Computed values

Ge-I, substitutional nitrogen atom (N_{Ge}) by r²SCAN => transition level ε(+/0) measured from the VBM 0.06 eV, transition level ε(0/-) measured from the VBM 0.24 eV
glassy Y2O3, fluorine interstitial (F_{i}), average over sites by HSE (remark: this method failed its lab check; a learned potential made the glass; the carrier often lies away from the defect) => transition level ε(0/-) measured from the VBM 1.02 eV, transition level ε(0/-) measured down from the CBM 4.17 eV
NbRhGe [F-43m], missing niobium atom (v_{Nb}) by r2SCAN with HSE06 band edges => transition level ε(+/0) measured from the VBM 0.94 eV, transition level ε(+/0) measured down from the CBM 0.40 eV, transition level ε(0/-) measured from the VBM 0.99 eV, transition level ε(0/-) measured down from the CBM 0.35 eV, transition level ε(-/2-) measured from the VBM 1.06 eV, transition level ε(-/2-) measured down from the CBM 0.28 eV